First-principles data

At the r²SCAN level, Ta4Ga2C in Pbam, no. 55 shows a total spin moment of 0.00 μB per formula unit.

According to WC, CoNiCu2 in I-4m2, no. 119 (remark: another spin order may be lower) has a total spin moment of 2.13 μB per formula unit.

At the r²SCAN level, MgNi9Sb2 in P4/mmm shows a total spin moment of 0.93 μB per formula unit.

At the r²SCAN level, LiPd2H in I4/mmm shows a total spin moment of 0.00 μB per formula unit.

At the r2SCAN+rVV10 level, NbV3O10 in P-4m2, no. 115 shows a total spin moment of 0.00 μB per formula unit.

According to r2SCAN+rVV10, RhTeBr in P3m1, no. 156 has a total spin moment of 0.00 μB per formula unit.

At the B3LYP level, LiCuZrTe3 in C2/m, no. 12 shows a total spin moment of 0.00 μB per formula unit.

According to r²SCAN, iron orthoniobate (FeNbO4) in Cmmm, no. 65 (remark: not the ground state) has a total spin moment of 5.00 μB per formula unit.